Simulation summary

| formula | symmetry | functional | result |
|---|---|---|---|
| Li2ClF | P4/mmm | PET-OMAD-S (machine-learned potential) | unit-cell volume 50.89 Å³; number of atoms in the cell 4 |
| lithium vanadium fluoride LiVF4 | P2/c | r2SCAN+U | conventional cell volume (12 atoms) 128.3 Å³ |
| zirconium titanium oxide Zr3TiO8 | P-43m | rigid-ion Morse (force field) | volume of the unit cell 133.0 Å³; number of formula units Z 1; volume per atom 11.08 Å³ |
| lanthanum copper oxyselenide | P4/nmm | rev-vdW-DF2 | unit cell volume (Z = 2) 143.3 Å³; volume per atom 17.91 Å³ |
| Bi3SbTe6 | Pm | MACE-MPA-0+D3(BJ) (machine-learned potential) | cell volume V 333.5 Å³; number of atoms in the cell 10 |
| indium gallium nitride InGaN2 | P3m1 | GGA-PBEsol | conventional cell volume 53.41 Å³; number of formula units Z 1 |
| Ti3CoS6 | R-3 | PET-OMat-S (machine-learned potential) | volume of the unit cell (hexagonal axes) 500.8 Å³; number of atoms in the cell 30; volume per atom 16.69 Å³ |
| Mn2SSe | R-3m | GGA-PBEsol | unit cell volume (hexagonal axes) 204.9 Å³; number of formula units Z 3 |
| zirconium ruthenium silicide ZrRuSi | Pnma | r²SCAN | unit cell volume (Z = 4) 193.5 Å³; volume per atom 16.12 Å³ |
| zirconium cobalt silicide Zr3CoSi2 | Pnma | r²SCAN | unit cell volume (Z = 4) 425.3 Å³ |
| ordered Na0.5Li0.5O | P63/mmc | r²SCAN | unit cell volume 80.32 Å³; number of atoms in the cell 8; volume per atom 10.04 Å³ |
| Zn2PdO4 | Imma | r²SCAN | cell volume 307.7 Å³; number of atoms in the cell 28; volume per atom 10.99 Å³ |
| VZr2S3Se3 | P3m1 | r2SCAN+rVV10 | volume of the conventional unit cell (Z = 1) 203.6 Å³ |
| Cs2MgSiTe4 | I-42m | r2SCAN+rVV10 | unit-cell volume (Z = 2) 595.8 Å³ |
| MgAlCrO4 | Imma | r²SCAN | cell volume V 276.9 Å³; number of atoms in the cell 28; volume per atom 9.890 Å³ |
| Mn2FePb3 | Cmmm | PET-OMat-S (machine-learned potential) | unit-cell volume 232.9 Å³; number of atoms in the cell 12 |
| francium osmium fluoride FrOsF6 | R-3m | HSE | cell volume V (hexagonal axes, Z = 3) 496.9 Å³ |
| strontium magnesium antimonide SrMg2Sb2 | P-3m1 | r²SCAN | conventional cell volume (5 atoms) 152.1 Å³; volume per atom 30.41 Å³ |
| potassium copper sulfide K3CuS2 | I41/amd | GGA-PBEsol | cell volume (Z = 8) 1344 Å³ |
| SmLaCrGa6 intermetallic | F-43m | GGA-PBE | cell volume 725.1 Å³; number of atoms in the cell 36 |
| lutetium molybdenum oxide LuMoO4 | C2/c | r2SCAN+rVV10 | unit-cell volume (Z = 4) 280.1 Å³ |
| Zr2SiS2 | P4/nmm | r²SCAN | unit cell volume 178.4 Å³; number of atoms in the cell 10 |
| uranyl dibromide | I4/mmm | r2SCAN+D4 | unit cell volume (10 atoms) 267.4 Å³ |
| ordered ScSe0.5S0.5 | R-3m | HISS | conventional cell volume (hexagonal axes) 224.7 Å³; number of atoms in the cell 12 |
| CdSiSbAs | I212121 | GGA-PBEsol | unit cell volume (16 atoms) 426.6 Å³ |
| manganese palladium sulfide MnPd15S16 | I-4 | r²SCAN | unit-cell volume 1122 Å³; number of formula units Z 2; volume per atom 17.53 Å³ |
| Mo3Se2Te4 | P-6m2 | rVV10 | unit cell volume (9 atoms) 228.7 Å³ |
| scandium iridium tin phosphide Sc3Ir3SnP2 | P-6m2 | r²SCAN | unit cell volume 149.3 Å³; number of atoms in the cell 9; volume per atom 16.59 Å³ |
| C15 YCo2 | - | MACE-MPA-0 (machine-learned potential) | cell volume (24 atoms) 369.8 Å³ |
| strontium magnesium aluminum germanide SrMgAl2Ge2 | P-3m1 | SCAN | unit-cell volume 129.0 Å³; number of formula units Z 1 |
| MoTe2 | P21/m | r2SCAN+rVV10 | volume of the unit cell 312.7 Å³; number of atoms in the cell 12 |
| strontium calcium sulfide Sr4CaS5 | I4/mmm | r²SCAN | unit cell volume 535.0 Å³; number of formula units Z 2; volume per atom 26.75 Å³ |